DFT results

* NbSe<sub>2</sub>S<sub>2</sub> (P-1): r²SCAN+rVV10 magnetic moment per formula unit 0.00 μB